At the PBE level, orthorhombic AuBi2NiTl2 [No. 33] shows a total spin moment of 0.00 μB/formula unit.
According to HSEsol, monoclinic Cu3S8Ta2Tl3 [No. 5] has a net magnetic moment of 0.00 μB per formula unit.
According to r2SCAN, monoclinic AuCu [No. 12] has a net magnetic moment of 0.00 μB/formula unit.
At the r2SCAN level, rhombohedral F6NiZr [No. 148] (remark: other calculations of this phase find no net moment) shows a total magnetic moment per formula unit of 2.0 Bohr magnetons.
At the rVV10 level, rutile-type IrO2 shows a total spin moment of 0.00 μB per formula unit.
According to LDA, tetragonal AgAuTi [No. 107] has a magnetic moment per formula unit of 0.00 μB.
At the PBE level, trigonal ReS6Se2W3 [No. 156] shows a total magnetization of 0.00 μB per formula unit.
At the r²SCAN+U level, triclinic FeMn3O24P6Sn2 [No. 1] shows a total magnetic moment of 9.0 μB per formula unit.